## AgSeO3 [P-1]
rVV10 results
unit cell volume (Z = 2): 165.6 Å³
volume per atom: 16.56 Å³

## Mg4WSiO8 [P3m1]
DFT-PBEsol results
conventional cell volume: 155.0 Å³
number of atoms in the cell: 14
volume per atom: 11.07 Å³

## triclinic NiSb<sub>2</sub>F<sub>12</sub> [P-1]
r²SCAN+U+rVV10 results
cell volume V: 188.7 Å³
number of formula units Z: 1

## trigonal AgSb<sub>2</sub> [P-3m1]
DFT-PBEsol results
unit cell volume: 73.56 Å³
number of atoms in the cell: 3
volume per atom: 24.52 Å³

## rhombohedral ThNCl [R-3m]
r²SCAN+rVV10 results
conventional cell volume (hexagonal axes): 396.2 Å³
number of atoms in the cell: 18
volume per atom: 22.01 Å³

## HfZrTi2O8 [Pm]
DFT-r2SCAN results
cell volume V: 129.2 Å³
number of atoms in the cell: 12

## L12 AgAu3 [Pm-3m]
DFT-r2SCAN results
unit cell volume: 69.76 Å³
number of formula units Z: 1

## NiAs-type TiS
DFT-HSE06 results
unit cell volume (4 atoms): 57.64 Å³

## cubic Ir<sub>2</sub>N [Fm-3m]
MACE-MPA-0 (machine-learned potential) results
volume of the conventional unit cell (Z = 4): 143.9 Å³
volume per atom: 11.99 Å³

## monoclinic Ti<sub>47</sub>VCoGe<sub>47</sub> [Pm]
DFT-r2SCAN results
volume of the conventional unit cell: 1525 Å³
number of formula units Z: 1
volume per atom: 15.89 Å³

## monoclinic In<sub>4</sub>BP<sub>3</sub>Sb<sub>2</sub> [Cm]
DFT-HSE06 results
unit cell volume (Z = 2): 510.1 Å³

## tetragonal Mn<sub>3</sub>GeTe<sub>4</sub> [I-42m]
DFT-HSE06 results
remark: not the ground state
unit-cell volume: 544.6 Å³
number of atoms in the cell: 16

## tetragonal TaNbPt [P4/nmm]
MS-B86bl results
conventional cell volume: 101.6 Å³
number of atoms in the cell: 6
volume per atom: 16.93 Å³

## orthorhombic GeSi<sub>3</sub>C<sub>3</sub>Sn [Pmm2]
GFN1-xTB (tight binding) results
unit cell volume (Z = 1): 110.1 Å³
volume per atom: 13.76 Å³

## rhombohedral Y<sub>3</sub>ScO<sub>6</sub> [R3]
DFT-PBEsol results
cell volume (hexagonal axes): 405.0 Å³
number of atoms in the cell: 30

## trigonal In<sub>6</sub>N<sub>5</sub>As [P31m]
DFT-r2SCAN results
cell volume (Z = 1): 207.0 Å³

## cubic SrCaZr<sub>2</sub>O<sub>6</sub> [Fm-3m]
MACE-MPA-0 (machine-learned potential) results
conventional cell volume: 583.7 Å³
number of formula units Z: 4
volume per atom: 14.59 Å³

## Ca2Y2CBi2 [P-6m2]
PET-MAD-S 1.6 (machine-learned potential) results
cell volume V: 211.1 Å³
number of atoms in the cell: 7

## rhombohedral Ta<sub>2</sub>Nb<sub>3</sub>Mn [R-3m]
DFT-HSE06 results
unit cell volume (hexagonal axes): 308.5 Å³
number of atoms in the cell: 18

## trigonal Na<sub>2</sub>CoN [P-3m1]
DFT-r2SCAN results
cell volume: 62.76 Å³
number of formula units Z: 1

## trigonal Li<sub>3</sub>Ta<sub>2</sub>NbIr<sub>3</sub>Ga<sub>3</sub> [P3m1]
r²SCAN+rVV10 results
unit cell volume (12 atoms): 170.5 Å³

## cubic Mg<sub>2</sub>Pt<sub>6</sub>C [Fm-3m]
DFT-r2SCAN results
unit cell volume: 524.3 Å³
number of formula units Z: 4

## SrAu3Ni2 [P6/mmm]
SevenNet-0 (machine-learned potential) results
conventional cell volume (6 atoms): 112.8 Å³

## tetragonal BaCdAsF [P4/nmm]
r²SCAN+rVV10 results
unit-cell volume (Z = 2): 183.7 Å³

## NaW2Si5P7 [P2/m]
DFT-r2SCAN results
unit-cell volume (30 atoms): 581.7 Å³

## double perovskite Ba<sub>2</sub>InTaO<sub>6</sub>
r²SCAN+rVV10 results
cell volume (Z = 4): 567.2 Å³
volume per atom: 14.18 Å³

## rhombohedral MnZnSn<sub>2</sub>O<sub>6</sub> [R3]
DFT-PBEsol results
unit cell volume (hexagonal axes): 350.2 Å³
number of formula units Z: 3

## rhombohedral Ga<sub>4</sub>Al<sub>3</sub>P<sub>4</sub>As<sub>3</sub> [R3m]
DFT-r2SCAN results
unit cell volume (hexagonal axes): 897.7 Å³
number of atoms in the cell: 42

## orthorhombic La<sub>2</sub>PdAg<sub>2</sub> [Amm2]
DFT-r2SCAN results
unit cell volume (Z = 2): 252.8 Å³

## orthorhombic Mg<sub>3</sub>MnTe<sub>4</sub> [Amm2]
r²SCAN+rVV10 results
conventional cell volume (16 atoms): 546.2 Å³

## Hf2NbSb [I-4]
DFT-r2SCAN results
conventional cell volume (32 atoms): 677.4 Å³

## NaZnCdGaO4 [I-4]
r²SCANh+SOC results
unit-cell volume: 210.8 Å³
number of atoms in the cell: 16
volume per atom: 13.18 Å³